Ag4HgGe2S7 (Cc); r2SCAN meta-GGA; volume of the unit cell (56 atoms): 1270 Å³
Al₄CaRhSi₂ (P4/mmm); DFT (PBEsol); volume of the unit cell (8 atoms): 140.9 Å³; volume per atom: 17.61 Å³
GaB5N3P3 (Amm2); PBE+D3(BJ); volume of the unit cell: 312.1 Å³; number of atoms in the cell: 24
AlCa (Pmmn); r2SCAN meta-GGA; volume of the unit cell: 522.2 Å³; number of atoms in the cell: 20
Bi₃Nb₄Rh₄Sb (P4̄3m); DFT-LDA (remark: doubtful); volume of the unit cell (12 atoms): 240.7 Å³
Nb₂PdSi₄Ta (Pm); MS2; volume of the unit cell: 121.6 Å³; number of formula units Z: 1
NaBiTeS (P4/nmm); r2SCAN+rVV10; volume of the unit cell: 241.2 Å³; number of atoms in the cell: 8
Pt₂Ru (C2/m); HSE06 hybrid DFT; volume of the unit cell (6 atoms): 86.97 Å³
ReSSe (P6̄m2); r2SCAN+D3(BJ); volume of the unit cell (Z = 2): 114.8 Å³; volume per atom: 19.14 Å³
CClN (I4mm); PET-OMat-S+D3(BJ) (machine-learned potential); volume of the unit cell (6 atoms): 152.3 Å³
NiSc₃Si₆ (Amm2); r2SCAN meta-GGA; volume of the unit cell: 646.8 Å³; number of atoms in the cell: 40
Ge2SeS (Pmc21); rev-vdW-DF2; volume of the unit cell: 178.3 Å³; number of atoms in the cell: 8
RuSe₂ (Pnnm); DFT (PBEsol); volume of the unit cell (6 atoms): 107.9 Å³; volume per atom: 17.98 Å³
Rh2NiSe6 (P-1); DFT (PBEsol); volume of the unit cell (Z = 1): 164.2 Å³
Ba₃Mo₄O₁₆Sr (P1); PET-OMAD-S (machine-learned potential); volume of the unit cell: 382.2 Å³; number of atoms in the cell: 24; volume per atom: 15.92 Å³
C₂Hf₃N₂Ti (P4mm); DFT (PBE); volume of the unit cell (8 atoms): 93.77 Å³
As₃In₆PSb₂ (P3m1); MACE-MPA-0 (machine-learned potential); volume of the unit cell: 297.8 Å³; number of formula units Z: 1
HfSi₂ (Fddd); PET-MAD-S 1.6 (machine-learned potential); volume of the unit cell (24 atoms): 383.8 Å³
LaSn (Cmmm); r2SCAN meta-GGA; volume of the unit cell (8 atoms): 240.1 Å³
Mg₄S₂Se₃Sn (R3̄m); PET-OMat-S (machine-learned potential); volume of the unit cell (hexagonal axes, 30 atoms): 632.0 Å³
Ga₂LaLuZr (I4̄m2); DFT (PBEsol); volume of the unit cell (10 atoms): 239.4 Å³
As₄GaSb₃ (R3m); PET-OMat-S (machine-learned potential); volume of the unit cell (hexagonal axes): 818.1 Å³; number of atoms in the cell: 24
Cd₃SeTe₂ (P3̄m1); DFT (PBEsol); volume of the unit cell: 153.1 Å³; number of atoms in the cell: 6; volume per atom: 25.51 Å³
cubic perovskite LiO₃W (Pm3̄m); r2SCAN+D3(BJ); volume of the unit cell: 57.30 Å³; number of formula units Z: 1
O₈Si₃Zr (Pm); CHGNet 0.3.0 (machine-learned potential); volume of the unit cell (12 atoms): 161.8 Å³; volume per atom: 13.49 Å³
CoIrNi₂Si₄ (Pm); SevenNet-0 (machine-learned potential); volume of the unit cell (8 atoms): 100.9 Å³; volume per atom: 12.62 Å³
Al₂AsP (P3m1); r2SCAN meta-GGA; volume of the unit cell (4 atoms): 86.58 Å³
Ho₂PtZn (Fm3̄m); r2SCAN meta-GGA; volume of the unit cell (Z = 4): 337.6 Å³
Co₅Mn₃ (Im3̄m); DFT (PBEsol); volume of the unit cell (16 atoms): 176.8 Å³
Rb3Li2PdF9 (P-3m1); r2SCAN meta-GGA; volume of the unit cell: 224.7 Å³; number of formula units Z: 1; volume per atom: 14.98 Å³
AuLaTl₂ (Cmcm); r2SCAN+rVV10; volume of the unit cell (Z = 4): 408.2 Å³; volume per atom: 25.51 Å³
Au₆Cu₂TiZr₃ (I4mm); DFT (PBEsol); volume of the unit cell: 409.5 Å³; number of formula units Z: 2